Simulation summary

## HoDy2K3S6 in C2/m, monoclinic
r2SCAN+rVV10 results
avg. Bader vol. (K): 20.5 Å³
avg. Bader vol. (Dy): 15.7 Å³
avg. Bader vol. (Ho): 15.3 Å³
avg. Bader vol. (S): 32.5 Å³

## Ru3Ta2Si2 in R3m, rhombohedral
r2SCAN results
avg. Bader vol. (Ta): 13.3 Å³
avg. Bader vol. (Ru): 17.3 Å³
avg. Bader vol. (Si): 14.4 Å³

## monoclinic H6TeO6
r2SCAN+rVV10 results
avg. Bader vol. (H): 1.5 Å³
avg. Bader vol. (Te): 8.4 Å³
avg. Bader vol. (O): 16.5 Å³

## In2BaSe2S2 in Cccm, orthorhombic
r2SCAN+rVV10 results
avg. Bader vol. (Ba): 27.2 Å³
avg. Bader vol. (In): 19.1 Å³
avg. Bader vol. (Se): 35.8 Å³
avg. Bader vol. (S): 32.5 Å³

## Zr3N2 in P-3m1, trigonal
r2SCAN results
avg. Bader vol. (Zr): 15.8 Å³
avg. Bader vol. (N): 12.5 Å³

## AgPt2Ca8 in Cm, monoclinic
r2SCAN results
avg. Bader vol. (Ca): 19.9 Å³
avg. Bader vol. (Pt): 60.3 Å³
avg. Bader vol. (Ag): 59.4 Å³

## GaCo3Ta2 in P6_3/mmc, hexagonal
r2SCAN results
avg. Bader vol. (Ta): 15.3 Å³
avg. Bader vol. (Co): 12.4 Å³
avg. Bader vol. (Ga): 13.7 Å³

## Sr2ScZn3Sn4 in P-4m2
r2SCAN results
avg. Bader vol. (Sr): 21.1 Å³
avg. Bader vol. (Sc): 14.0 Å³
avg. Bader vol. (Zn): 20.6 Å³
avg. Bader vol. (Sn): 34.4 Å³

## Al4CuNi3Y2 in P-4m2, tetragonal
r2SCAN results
avg. Bader vol. (Y): 15.5 Å³
avg. Bader vol. (Ni): 24.5 Å³
avg. Bader vol. (Cu): 20.4 Å³
avg. Bader vol. (Al): 9.9 Å³

## C4H10N4O6 in P2_1/c, monoclinic
r2SCAN+rVV10 results
avg. Bader vol. (C): 4.0 Å³
avg. Bader vol. (H): 2.5 Å³
avg. Bader vol. (O): 15.5 Å³
avg. Bader vol. (N): 16.4 Å³

## CoHf4N2 in Cmcm, orthorhombic
r2SCAN results
avg. Bader vol. (Hf): 13.9 Å³
avg. Bader vol. (Co): 20.8 Å³
avg. Bader vol. (N): 12.2 Å³

## MnFeAl2 in Pmm2
r2SCAN results
avg. Bader vol. (Mn): 15.2 Å³
avg. Bader vol. (Fe): 16.3 Å³
avg. Bader vol. (Al): 11.0 Å³